Q: What does r2SCAN meta-GGA give for Sc4Rh5Cu [P4/mmm]?
A: The bulk modulus B is 157 GPa.

Q: What does r2SCAN+SOC give for holes in AgPSe3 [C2/m] (remark: The undoped crystal's own electrons and holes change the coefficient by 10 μV/K or more up to 10¹⁹ per cm³ at 900 K, and the second set's often at heavier doping and lower temperature too. Those values hang on the gap, and on giving electrons and holes the same relaxation time. r2SCAN usually makes a gap too narrow. HSE06 gives these bands a gap of 1.53 eV)?
A: The Seebeck coefficient (1e+18 cm⁻³ doping, 600 K) is 715 uV/K, the Seebeck coefficient (1e+19 cm⁻³ doping, 600 K) is 518 uV/K, the Seebeck coefficient (1e+20 cm⁻³ doping, 600 K) is 321 uV/K and the Seebeck coefficient (1e+21 cm⁻³ doping, 600 K) is 136 uV/K.

Task: estimate the PET-OMat-S (machine-learned potential) result for Co at the Ti position in HfGa2-type TiAl2 (1 of 8 replaced).
Answer: energy of substitution 1.04 eV

Q: What does r2SCAN meta-GGA give for LaGd2Ni9 [R-3m]?
A: The mean E_vac for a set of vacancies is 0.74 eV.

Task: estimate the r2SCAN+rVV10 result for VSbTe4 [C2/m].
Answer: elastic constant C11 31.5 GPa, elastic constant C12 18.8 GPa, elastic constant C13 21.3 GPa, elastic constant C22 65.9 GPa, elastic constant C23 28.0 GPa and elastic constant C33 82.4 GPa

Experiment gives MoSe2 (2H, P63/mmc) an electronic permittivity of 17.1 (in the basal plane, infrared reflectivity) and a static permittivity of 17.8 (in the basal plane, infrared reflectivity).
Task: estimate the r2SCAN meta-GGA result for 3R-molybdenum(IV) selenide.
Answer: average electronic permittivity ε_el 13.00, mean static relative permittivity ε_s 13.3, average polar phonon energy 37 meV and average phonon energy ⟨ħω⟩ 25 meV

Q: What does r2SCAN meta-GGA give for ScCo3Si7 [R-3c]?
A: The volume-normalised absorption cross-section of a small spherical particle in water over 400–700 nm is 7.8 μm²/μm³ and the volume-normalised absorption cross-section of a small spherical particle in water over 700–1350 nm is 2.7 μm²/μm³.

Q: What does r2SCAN+U give for CaAg3Ni4O12 [Im-3]?
A: The volume is 9.9 A^3/atom.

Q: What does r2SCAN meta-GGA give for BiCuO2 [P2_1/m]?
A: The calculated smallest direct gap is 1.38 eV.

Task: estimate the r2SCAN+rVV10 result for Pm-3m TmAu(110) on P4/nmm SnO(001).
Answer: shortest nearest-neighbour distance across the interface 2.90 angstrom and interfacial dipole -0.26 eV

Task: estimate the r2SCAN with HSE06 band edges result for O vacancy in MgSeO3 [Pnma] (site 8d at 0.18 0.08 0.36, in the growth that favours it most) (remark: further charges may be stable).
Answer: midgap formation energy 1.81 eV

Task: estimate the r2SCAN meta-GGA result for arsenic(V) sulfide [R3c].
Answer: volume 32.2 A^3/atom

Q: What does r2SCAN+rVV10 give for C9H6O8Pb2 [P-1]?
A: The bulk/shear modulus ratio is 2.11, the speed of sound (longitudinal) is 3.45 km/s, the transverse sound velocity is 1.86 km/s, the mean acoustic wave velocity is 2.08 km/s, the Debye temperature is 281 K and the κ_min is 0.83 W/mK.

Task: estimate the r2SCAN meta-GGA result for BaPdWO6 [P312].
Answer: F_vib(50 K) 65 meV per atom, F_vib(100 K) 63 meV per atom, F_vib(200 K) 51 meV per atom, F_vib(298 K) 32 meV per atom, F_vib(600 K) -62 meV per atom and F_vib(1000 K) -242 meV per atom

Q: What does r2SCAN+rVV10 give for CsLaZnS3 [Cmcm]?
A: The volume is 29.2 A^3/atom.

Task: estimate the r2SCAN meta-GGA result for Y2Cu(SO4)2(TeO3)2 [P-1].
Answer: occupation n_5p per Te atom 1.9, tellurium 5p band centre (filled states only, valence band top at zero) -4.76 eV, occupation n_3p per S atom 1.2, sulfur 3p band centre (filled states only, valence band top at zero) -7.30 eV, occupation n_2p per O atom 4.9 and oxygen 2p band centre (filled states only, valence band top at zero) -3.68 eV

Q: What does r2SCAN+rVV10 give for ordered Rb1.5Li0.5MgCl4 [P-3m1]?
A: The closest Mg–Cl contact distance is 2.28 angstrom, the closest Li–Cl contact distance is 2.55 angstrom and the closest Rb–Cl contact distance is 3.09 angstrom.

Task: estimate the r2SCAN meta-GGA result for Sr at the Ca position (8-fold site) in Ca3Ir2Si4 [C2/m] (1 of 9 replaced).
Answer: electronic density of states near the Fermi level (within about 0.4 eV) 0.389 states/eV per atom

Experimentally, La4As3 (I-43d) has a superconducting temperature of 0.65 K (anti-Th3P4 type).
Task: estimate the anisotropic Eliashberg theory in r2SCAN result for La4As3 [I-43d].
Answer: r2SCAN superconducting critical temperature from the anisotropic Eliashberg equations 5.5 K

Q: What does r2SCAN+rVV10 give for TlPbRuCl6 [P-31c]?
A: The Ru spin moment magnitude (with SOC) is 0.63 μB and the total spin magnetic moment with spin-orbit coupling is 0.99 μB per formula unit.

Q: What does r2SCAN meta-GGA give for Y2Au4Zn3 [Cmce]?
A: The average QTAIM atomic volume of Y is 15.5 Å3, the average QTAIM atomic volume of Au is 24.8 Å3 and the average QTAIM atomic volume of Zn is 13.7 Å3.

Q: What does BLYP give for rhombohedral Bi2Se3 [R-3m] (remark: it relaxed far from the starting structure; from a calculation that gave no moduli)?
A: The elastic constant C11 is 41.0 GPa, the elastic constant C12 is 9.6 GPa, the elastic constant C13 is -0.2 GPa, the elastic constant C33 is -0.3 GPa, the elastic constant C44 is 0.2 GPa and the elastic constant C66 is 15.7 GPa.

Task: estimate the r2SCAN meta-GGA result for FeIr3 [P6_3/mmc].
Answer: electronic density of states N(E_F) with SO coupling 0.77 per eV per atom and binding energy per atom relative to free atoms (SOC included) 6.02 eV atom⁻¹

Task: estimate the r2SCAN+U result for TiV15O24 [P1].
Answer: electron density-of-states effective mass 6.2 m_0, conduction band effective density of states N_c at 300 K 3.9e+20 cm^-3, energy offset of the next same-spin conduction band 0.06 eV, absolute energy difference between the majority- and minority-spin conduction band edges 0.28 eV, m_h 2.9 m_0 and m*_DOS,h 3.7 m_0